DFT results

PBEsol, quasi-harmonic to first order, at constant pressure, with the electrons' part, if any predicts that PdAg$_5$CdIn [P4/mmm, no. 123] has a PBEsol specific heat at constant pressure at 300 K of 204.8 J/(mol K).
PBEsol predicts that O3-NaTiO$_2$ [R$\bar{3}$m, no. 166] has a lowest optical phonon frequency at Γ (imaginary shown as negative) of 192.5 1/cm, an average linear CTE at 300 K of 13.30 ×10⁻⁶ K⁻¹, an in-plane (⊥ c) coefficient of linear thermal expansion at 300 K of 11.78 ×10⁻⁶ K⁻¹, a linear expansion coefficient α$_{∥c}$ at 300 K of 16.33 ×10⁻⁶ K⁻¹, a Grüneisen coefficient at a temperature of 300 K of 1.613 and a C$_p$ at 300 K of 84.28 J/(mol K).
a learned potential, harmonic, on a structure that the potential relaxed and DFT didn't predicts that Ca3SbH(BH4)2 [P21] has an upper-to-lower edge frequency ratio of the lowest phonon band gap (machine-learning potential, 1 if no gap) of 1.06, a ZPE (MLIP) of 164.4 meV per atom and a MLIP vibrational entropy S$_{vib}$ at 298 K of 234 J/(mol K).
PBEsol, quasi-harmonic to first order, at constant pressure predicts that Ni$_3$Al$_7$ [Im$\bar{3}$m, no. 229] has a PBEsol specific heat at constant pressure at 300 K of 227 J/(mol K).